First-principles data

formula, space group, method, result
ZrTaSn, P4/nmm, optB88-vdW, cell volume V 127.6 Å³; number of formula units Z 2
AuInS2, R-3m, GGA-PBEsol, "cell volume (hexagonal axes, Z = 3) 281.9 Å³"
Sc3Zn2Ga, P4/mmm, r²SCAN+SOC, unit cell volume 111.0 Å³; number of formula units Z 1
LiAuC2, P-6m2, PET-MAD-S 1.6 (machine-learned potential), cell volume 65.13 Å³; number of atoms in the cell 4
LiNi8Si2, Immm, r²SCAN, volume of the unit cell (Z = 2) 235.6 Å³
TaRh2, I4_1/amd, r²SCAN, cell volume V 357.4 Å³; number of atoms in the cell 24
NiC8O2N6H12S2, P2_1/c, r²SCAN+rVV10, unit cell volume (62 atoms) 698.1 Å³
Cs4Br3Cl9, Pm, r²SCAN+rVV10, conventional cell volume (16 atoms) 537.6 Å³